Simulation summary

| Crystal | Space group | Method | Remark | Average electron effective mass [m₀] |
|---|---|---|---|---|
| Ca2ZnO3 | No. 62 | DFT (PBEsol) | - | 0.37 |
| HfTeH2 | No. 160 | DFT (PBEsol) | doubtful: the gap is so narrow that the bands may be inverted | 0.26 |
| Ba3NdInS6 | No. 167 | r2SCAN+rVV10 | - | 0.60 |
| AgGaTeS | I212121 | r2SCAN+rVV10 | - | 0.15 |